{"compound": "Ba6Pd2PtAu", "space_group": "R3", "method": "r²SCAN", "mean atoms-in-molecules (AIM) basin volume for Ba [Å3]": 37.4, "mean atoms-in-molecules (AIM) basin volume for Pd [Å3]": 45.3, "mean atoms-in-molecules (AIM) basin volume for Pt [Å3]": 45.0, "mean atoms-in-molecules (AIM) basin volume for Au [Å3]": 48.2}
{"compound": "PuBrF6", "space_group": "C2/m", "method": "r2SCAN+rVV10", "mean atoms-in-molecules (AIM) basin volume for Pu [Å3]": 14.7, "mean atoms-in-molecules (AIM) basin volume for Br [Å3]": 32.5, "mean atoms-in-molecules (AIM) basin volume for F [Å3]": 14.8}
{"compound": "Gd2CoGe2", "space_group": "C2/m", "method": "r²SCAN", "mean atoms-in-molecules (AIM) basin volume for Gd [Å3]": 19.2, "mean atoms-in-molecules (AIM) basin volume for Co [Å3]": 15.7, "mean atoms-in-molecules (AIM) basin volume for Ge [Å3]": 24.0}
{"compound": "PbPt2O4", "space_group": "P-1", "method": "r²SCAN", "mean atoms-in-molecules (AIM) basin volume for Pb [Å3]": 20.0, "mean atoms-in-molecules (AIM) basin volume for Pt [Å3]": 14.9, "mean atoms-in-molecules (AIM) basin volume for O [Å3]": 10.9}
{"compound": "Ti2CTe2", "space_group": "P-3m1", "method": "r2SCAN+rVV10", "mean atoms-in-molecules (AIM) basin volume for Ti [Å3]": 9.4, "mean atoms-in-molecules (AIM) basin volume for C [Å3]": 14.7, "mean atoms-in-molecules (AIM) basin volume for Te [Å3]": 30.5}
{"compound": "MoPdP2", "space_group": "P63/mmc", "method": "r²SCAN", "mean atoms-in-molecules (AIM) basin volume for Mo [Å3]": 13.6, "mean atoms-in-molecules (AIM) basin volume for Pd [Å3]": 15.0, "mean atoms-in-molecules (AIM) basin volume for P [Å3]": 15.8}
{"compound": "HfMoAl6", "space_group": "P4/mmm", "method": "r²SCAN", "mean atoms-in-molecules (AIM) basin volume for Hf [Å3]": 16.6, "mean atoms-in-molecules (AIM) basin volume for Mo [Å3]": 26.2, "mean atoms-in-molecules (AIM) basin volume for Al [Å3]": 14.0}
{"compound": "KPrPdO3", "space_group": "C2/m", "method": "r²SCAN", "mean atoms-in-molecules (AIM) basin volume for K [Å3]": 18.7, "mean atoms-in-molecules (AIM) basin volume for Pr [Å3]": 17.2, "mean atoms-in-molecules (AIM) basin volume for Pd [Å3]": 17.3, "mean atoms-in-molecules (AIM) basin volume for O [Å3]": 13.9}
{"compound": "Y2Ti4Ga3C3", "space_group": "C2/c", "method": "r²SCAN", "mean atoms-in-molecules (AIM) basin volume for Y [Å3]": 14.9, "mean atoms-in-molecules (AIM) basin volume for Ti [Å3]": 9.9, "mean atoms-in-molecules (AIM) basin volume for Ga [Å3]": 22.9, "mean atoms-in-molecules (AIM) basin volume for C [Å3]": 14.5}
{"compound": "Rb3SrIn3I8", "space_group": "R-3m", "method": "r2SCAN+rVV10", "mean atoms-in-molecules (AIM) basin volume for Rb [Å3]": 30.3, "mean atoms-in-molecules (AIM) basin volume for Sr [Å3]": 20.7, "mean atoms-in-molecules (AIM) basin volume for In [Å3]": 33.3, "mean atoms-in-molecules (AIM) basin volume for I [Å3]": 56.7}
{"compound": "LaAg2Zn2", "space_group": "I4/mmm", "method": "r²SCAN", "mean atoms-in-molecules (AIM) basin volume for La [Å3]": 24.1, "mean atoms-in-molecules (AIM) basin volume for Ag [Å3]": 23.5, "mean atoms-in-molecules (AIM) basin volume for Zn [Å3]": 17.4}
{"compound": "SrAu4Te", "space_group": "F-43m", "method": "r²SCAN", "mean atoms-in-molecules (AIM) basin volume for Sr [Å3]": 17.4, "mean atoms-in-molecules (AIM) basin volume for Au [Å3]": 21.2, "mean atoms-in-molecules (AIM) basin volume for Te [Å3]": 29.4}
{"compound": "C7H10N2O6", "space_group": "C2/c", "method": "r2SCAN+rVV10", "mean atoms-in-molecules (AIM) basin volume for C [Å3]": 6.1, "mean atoms-in-molecules (AIM) basin volume for H [Å3]": 3.9, "mean atoms-in-molecules (AIM) basin volume for O [Å3]": 15.9, "mean atoms-in-molecules (AIM) basin volume for N [Å3]": 12.5}
{"compound": "Y3Fe2Ge4", "space_group": "C2/m", "method": "r²SCAN", "mean atoms-in-molecules (AIM) basin volume for Y [Å3]": 15.9, "mean atoms-in-molecules (AIM) basin volume for Fe [Å3]": 15.1, "mean atoms-in-molecules (AIM) basin volume for Ge [Å3]": 24.2}
{"compound": "Zr4RuBi2", "space_group": "I4/mcm", "method": "r²SCAN", "mean atoms-in-molecules (AIM) basin volume for Zr [Å3]": 17.4, "mean atoms-in-molecules (AIM) basin volume for Ru [Å3]": 23.5, "mean atoms-in-molecules (AIM) basin volume for Bi [Å3]": 38.2}
{"compound": "YAgF4", "space_group": "I41/amd", "method": "r²SCAN", "mean atoms-in-molecules (AIM) basin volume for Ag [Å3]": 18.4, "mean atoms-in-molecules (AIM) basin volume for Y [Å3]": 12.1, "mean atoms-in-molecules (AIM) basin volume for F [Å3]": 13.5}
{"compound": "Na2Ca2(CO3)3", "space_group": "Amm2", "method": "r²SCAN", "mean atoms-in-molecules (AIM) basin volume for Na [Å3]": 8.2, "mean atoms-in-molecules (AIM) basin volume for Ca [Å3]": 11.4, "mean atoms-in-molecules (AIM) basin volume for C [Å3]": 3.3, "mean atoms-in-molecules (AIM) basin volume for O [Å3]": 15.1}
{"compound": "Ni8Al2Sn", "space_group": "C2/m", "method": "r²SCAN", "mean atoms-in-molecules (AIM) basin volume for Ni [Å3]": 12.8, "mean atoms-in-molecules (AIM) basin volume for Al [Å3]": 5.4, "mean atoms-in-molecules (AIM) basin volume for Sn [Å3]": 14.9}
{"compound": "La3RhSn3", "space_group": "C2/m", "method": "r²SCAN", "mean atoms-in-molecules (AIM) basin volume for La [Å3]": 25.4, "mean atoms-in-molecules (AIM) basin volume for Rh [Å3]": 25.6, "mean atoms-in-molecules (AIM) basin volume for Sn [Å3]": 33.0}
{"compound": "LaY3Ga4", "space_group": "P4/mmm", "method": "r²SCAN", "mean atoms-in-molecules (AIM) basin volume for La [Å3]": 23.9, "mean atoms-in-molecules (AIM) basin volume for Y [Å3]": 17.6, "mean atoms-in-molecules (AIM) basin volume for Ga [Å3]": 28.4}
{"compound": "Ba2PaSb3", "space_group": "C2/m", "method": "r2SCAN+rVV10", "mean atoms-in-molecules (AIM) basin volume for Ba [Å3]": 30.0, "mean atoms-in-molecules (AIM) basin volume for Pa [Å3]": 24.7, "mean atoms-in-molecules (AIM) basin volume for Sb [Å3]": 47.4}
{"compound": "BaAl2Ge2", "space_group": "I4/mmm", "method": "r²SCAN", "mean atoms-in-molecules (AIM) basin volume for Ba [Å3]": 28.0, "mean atoms-in-molecules (AIM) basin volume for Al [Å3]": 9.3, "mean atoms-in-molecules (AIM) basin volume for Ge [Å3]": 36.2}
{"compound": "Li6CaCl8", "space_group": "Fm-3m", "method": "r²SCAN", "mean atoms-in-molecules (AIM) basin volume for Li [Å3]": 3.8, "mean atoms-in-molecules (AIM) basin volume for Ca [Å3]": 12.0, "mean atoms-in-molecules (AIM) basin volume for Cl [Å3]": 31.3}
{"compound": "ZnPt(CN)4", "space_group": "P42/mcm", "method": "r²SCAN", "mean atoms-in-molecules (AIM) basin volume for Zn [Å3]": 11.6, "mean atoms-in-molecules (AIM) basin volume for Pt [Å3]": 25.7, "mean atoms-in-molecules (AIM) basin volume for C [Å3]": 12.2, "mean atoms-in-molecules (AIM) basin volume for N [Å3]": 23.1}
{"compound": "KBa3TaO6", "space_group": "R-3c", "method": "r²SCAN", "mean atoms-in-molecules (AIM) basin volume for K [Å3]": 17.8, "mean atoms-in-molecules (AIM) basin volume for Ba [Å3]": 24.6, "mean atoms-in-molecules (AIM) basin volume for Ta [Å3]": 9.0, "mean atoms-in-molecules (AIM) basin volume for O [Å3]": 15.1}
{"compound": "SrLa2BeO5", "space_group": "Pna21", "method": "r²SCAN", "mean atoms-in-molecules (AIM) basin volume for Sr [Å3]": 15.1, "mean atoms-in-molecules (AIM) basin volume for La [Å3]": 17.6, "mean atoms-in-molecules (AIM) basin volume for Be [Å3]": 1.3, "mean atoms-in-molecules (AIM) basin volume for O [Å3]": 13.6}
{"compound": "Ba2Sr3Ca3", "space_group": "Pmmm", "method": "r²SCAN", "mean atoms-in-molecules (AIM) basin volume for Ba [Å3]": 45.9, "mean atoms-in-molecules (AIM) basin volume for Sr [Å3]": 44.6, "mean atoms-in-molecules (AIM) basin volume for Ca [Å3]": 68.0}
{"compound": "ZnSc3N2", "space_group": "P63/mmc", "method": "r²SCAN", "mean atoms-in-molecules (AIM) basin volume for Zn [Å3]": 26.8, "mean atoms-in-molecules (AIM) basin volume for Sc [Å3]": 10.1, "mean atoms-in-molecules (AIM) basin volume for N [Å3]": 14.3}
{"compound": "RbCuWS4", "space_group": "P21/m", "method": "r2SCAN+rVV10", "mean atoms-in-molecules (AIM) basin volume for Rb [Å3]": 27.6, "mean atoms-in-molecules (AIM) basin volume for Cu [Å3]": 13.3, "mean atoms-in-molecules (AIM) basin volume for W [Å3]": 14.7, "mean atoms-in-molecules (AIM) basin volume for S [Å3]": 30.5}
{"compound": "Nb2RhPt6", "space_group": "C2/m", "method": "r²SCAN", "mean atoms-in-molecules (AIM) basin volume for Nb [Å3]": 11.7, "mean atoms-in-molecules (AIM) basin volume for Rh [Å3]": 14.4, "mean atoms-in-molecules (AIM) basin volume for Pt [Å3]": 16.9}
{"compound": "lanthanum dioxymonocyanamide (La2O2(CN2))", "space_group": "P63/mmc", "method": "r²SCAN", "mean atoms-in-molecules (AIM) basin volume for La [Å3]": 19.5, "mean atoms-in-molecules (AIM) basin volume for C [Å3]": 8.4, "mean atoms-in-molecules (AIM) basin volume for O [Å3]": 15.0, "mean atoms-in-molecules (AIM) basin volume for N [Å3]": 19.4}
{"compound": "BaCu2Si3", "space_group": "Cmcm", "method": "r²SCAN", "mean atoms-in-molecules (AIM) basin volume for Ba [Å3]": 23.8, "mean atoms-in-molecules (AIM) basin volume for Cu [Å3]": 15.6, "mean atoms-in-molecules (AIM) basin volume for Si [Å3]": 19.7}